Calculated properties

At the r2SCAN with HSE06 band edges level, the GaAs(100)–C<sub>49</sub>-TiSi<sub>2</sub> interface (remark: this method failed a lab check: a barrier's change between two contacts on one III–V crystal; this method failed a lab check: a barrier's change between two nitrides or other such compounds on Si or Ge) shows a Schottky barrier to the conduction band of 0.819 eV and a Schottky barrier to the valence band of 0.407 eV.
According to r2SCAN with HSE06 band edges, the AlN(10-10)–Ag<sub>3</sub>In interface (remark: this method failed its lab check) has a Schottky barrier to the conduction band of 2.94 eV and a Schottky barrier to the valence band of 2.67 eV.
According to r2SCAN with HSE06 band edges, the InGaAs<sub>2</sub>(001)–Au interface (remark: this method failed a lab check: a barrier's change between two contacts on one III–V crystal; this method failed a lab check: a barrier's change between two nitrides or other such compounds on Si or Ge) has a Schottky barrier to the conduction band of 0.137 eV and a Schottky barrier to the valence band of 0.382 eV.
At the r2SCAN with HSE06 band edges level, the Si(110)–HfW<sub>2</sub> interface (remark: this method failed its lab check) shows a Schottky barrier to the conduction band of 0.29 eV and a Schottky barrier to the valence band of 0.83 eV.